SrRuO3 (SRO) in R-3c; r²SCAN; absolute value of eQV_zz/h at the ruthenium nucleus: 9.77 MHz; highest zero-field quadrupole resonance frequency of the Ru nuclei: 2.93 MHz; V_zz at the O nucleus: 10.1 ×10²¹ V/m²; EFG asymmetry parameter η at the O site: 0.02; absolute value of eQV_zz/h at the oxygen nucleus: 6.25 MHz; highest zero-field quadrupole resonance frequency of the O nuclei: 1.87 MHz
Cu2UO10As2 in C2/m; r2SCAN+U; absolute value of eQV_zz/h at the arsenic nucleus: 31.3 MHz; highest zero-field quadrupole resonance frequency of the As nuclei: 17.3 MHz
BaSrNiF6 in P-31c; r2SCAN+U; absolute value of eQV_zz/h at the strontium nucleus: 54.6 MHz; highest zero-field quadrupole resonance frequency of the Sr nuclei: 9.10 MHz; V_zz at the Ni nucleus: 0.034 ×10²¹ V/m²; EFG asymmetry parameter η at the Ni site: 0.00; absolute value of eQV_zz/h at the nickel nucleus: 0.133 MHz; highest zero-field quadrupole resonance frequency of the Ni nuclei: 0.066 MHz
ZnPt2TiCa in I-4m2; r²SCAN; absolute value of eQV_zz/h at the titanium nucleus: 4.02 MHz; highest zero-field quadrupole resonance frequency of the Ti nuclei: 0.862 MHz; V_zz at the Zn nucleus: 1.71 ×10²¹ V/m²; EFG asymmetry parameter η at the Zn site: 0.00; absolute value of eQV_zz/h at the zinc nucleus: 5.04 MHz; highest zero-field quadrupole resonance frequency of the Zn nuclei: 1.51 MHz
BaIrGeBi in P4/nmm; r2SCAN+rVV10; absolute value of eQV_zz/h at the germanium nucleus: 13.0 MHz; highest zero-field quadrupole resonance frequency of the Ge nuclei: 2.17 MHz; V_zz at the Bi nucleus: -87.5 ×10²¹ V/m²; EFG asymmetry parameter η at the Bi site: 0.00; absolute value of eQV_zz/h at the bismuth nucleus: 893 MHz; highest zero-field quadrupole resonance frequency of the Bi nuclei: 149 MHz
LiSeH·H2O in C2/m; r2SCAN+rVV10; absolute value of eQV_zz/h at the oxygen nucleus: 7.15 MHz; highest zero-field quadrupole resonance frequency of the O nuclei: 1.91 MHz; V_zz at the Se nucleus: 36.6 ×10²¹ V/m²; EFG asymmetry parameter η at the Se site: 0.07
Ga2VTi in P4/mmm; r²SCAN; absolute value of eQV_zz/h at the vanadium nucleus: 2.19 MHz; highest zero-field quadrupole resonance frequency of the V nuclei: 0.469 MHz; V_zz at the Ga nucleus: -7.95 ×10²¹ V/m²; EFG asymmetry parameter η at the Ga site: 0.21; absolute value of eQV_zz/h at the gallium nucleus: 32.9 MHz; highest zero-field quadrupole resonance frequency of the Ga nuclei: 16.5 MHz
HfPaAcS6 in P-31c; r2SCAN+rVV10; absolute value of eQV_zz/h at the hafnium nucleus: 376 MHz; highest zero-field quadrupole resonance frequency of the Hf nuclei: 80.5 MHz; V_zz at the S nucleus: 1.75 ×10²¹ V/m²; EFG asymmetry parameter η at the S site: 0.42; absolute value of eQV_zz/h at the sulfur nucleus: 2.93 MHz; highest zero-field quadrupole resonance frequency of the S nuclei: 1.51 MHz
Ga4Rh3NiSr2 in P-4m2; r²SCAN; absolute value of eQV_zz/h at the nickel nucleus: 2.07 MHz; highest zero-field quadrupole resonance frequency of the Ni nuclei: 1.04 MHz
MoCaB3 in P2_1/m; r²SCAN; absolute value of eQV_zz/h at the molybdenum nucleus: 2.97 MHz; highest zero-field quadrupole resonance frequency of the Mo nuclei: 0.834 MHz
Pt3Ba2SbO12 in R-3m; r²SCAN; absolute value of eQV_zz/h at the antimony nucleus: 27.9 MHz; highest zero-field quadrupole resonance frequency of the Sb nuclei: 8.36 MHz
ordered Sr0.5Ca0.5 in P4/nmm; r²SCAN; absolute value of eQV_zz/h at the calcium nucleus: 0.204 MHz; highest zero-field quadrupole resonance frequency of the Ca nuclei: 0.044 MHz
RuEuGe in P4/nmm; r²SCAN; absolute value of eQV_zz/h at the ruthenium nucleus: 79.8 MHz; highest zero-field quadrupole resonance frequency of the Ru nuclei: 23.9 MHz; V_zz at the Ge nucleus: -0.40 ×10²¹ V/m²; EFG asymmetry parameter η at the Ge site: 0.00; absolute value of eQV_zz/h at the germanium nucleus: 1.89 MHz; highest zero-field quadrupole resonance frequency of the Ge nuclei: 0.315 MHz
HfZnTeO6 in P-31c; r²SCAN; absolute value of eQV_zz/h at the oxygen nucleus: 6.73 MHz; highest zero-field quadrupole resonance frequency of the O nuclei: 1.92 MHz
La2Ni3RuSn4 in P-4m2; r²SCAN; absolute value of eQV_zz/h at the ruthenium nucleus: 39.3 MHz; highest zero-field quadrupole resonance frequency of the Ru nuclei: 11.8 MHz
PdZr2Sc in I4/mmm; r²SCAN; absolute value of eQV_zz/h at the palladium nucleus: 80.1 MHz; highest zero-field quadrupole resonance frequency of the Pd nuclei: 24.0 MHz
Ga2PtPdSr in P4/nmm; r²SCAN; absolute value of eQV_zz/h at the palladium nucleus: 140 MHz; highest zero-field quadrupole resonance frequency of the Pd nuclei: 42.1 MHz
Zn6CuCa in P4/mmm; r²SCAN; absolute value of eQV_zz/h at the copper nucleus: 8.53 MHz; highest zero-field quadrupole resonance frequency of the Cu nuclei: 4.26 MHz
Ni4LuAs2 in P4_2/mnm; r²SCAN; absolute value of eQV_zz/h at the nickel nucleus: 5.42 MHz; highest zero-field quadrupole resonance frequency of the Ni nuclei: 2.72 MHz; V_zz at the As nucleus: 5.65 ×10²¹ V/m²; EFG asymmetry parameter η at the As site: 0.56; absolute value of eQV_zz/h at the arsenic nucleus: 42.5 MHz; highest zero-field quadrupole resonance frequency of the As nuclei: 22.4 MHz
La2Ag3InGa4 in P-4m2; r²SCAN; absolute value of eQV_zz/h at the indium nucleus: 131 MHz; highest zero-field quadrupole resonance frequency of the In nuclei: 21.8 MHz
SnRuBaP in P4/nmm; r2SCAN+rVV10; absolute value of eQV_zz/h at the ruthenium nucleus: 44.2 MHz; highest zero-field quadrupole resonance frequency of the Ru nuclei: 13.2 MHz; V_zz at the Sn nucleus: -11.2 ×10²¹ V/m²; EFG asymmetry parameter η at the Sn site: 0.00; V_zz at the P nucleus: -2.11 ×10²¹ V/m²; EFG asymmetry parameter η at the P site: 0.00
Ni2ScCaSi4 in Amm2; r²SCAN; absolute value of eQV_zz/h at the scandium nucleus: 11.2 MHz; highest zero-field quadrupole resonance frequency of the Sc nuclei: 2.36 MHz
Ni3CuZn4 in I4/mmm; r²SCAN; absolute value of eQV_zz/h at the zinc nucleus: 5.24 MHz; highest zero-field quadrupole resonance frequency of the Zn nuclei: 1.41 MHz
SrNpIrO6 in P-31c; r2SCAN+U; absolute value of eQV_zz/h at the oxygen nucleus: 5.03 MHz; highest zero-field quadrupole resonance frequency of the O nuclei: 1.42 MHz